DFT (LDA) run on CaCu₂O₃ in Pmmn, Sb replacing Cu, on 1 of 16 sublattice sites finished: density of states N(E) averaged over approximately EF ± 0.4 eV = 0.320 states/eV per atom
hybrid DFT (HSE06) run on Co2FeAl in Fm-3m, Ag substituting for Co, 6.25% Ag finished: density of states N(E) averaged over approximately EF ± 0.4 eV = 0.312 states/eV per atom, spin polarization near EF = -11.54 %, total magnetic moment per cell = 42.27 Bohr magnetons, largest on-site spin moment = 3.233 Bohr magnetons
hybrid DFT (HSE06) run on Fe5Ge2 in Ibam, +2% biaxial strain in the (001) plane finished: density of states N(E) averaged over approximately EF ± 0.4 eV = 0.366 states/eV per atom, spin polarization near EF = -30.84 %, largest on-site spin moment = 2.951 Bohr magnetons
DFT-PBEsol run on Ca₂Pt₇CuP₃ in I-4m2, neutral P vacancy (5-fold site), 26 atoms per supercell (remark: doubtful: the cell's symmetry or starting geometry may have kept it from a lower structure) finished: density of states N(E) averaged over approximately EF ± 0.4 eV = 0.527 states/eV per atom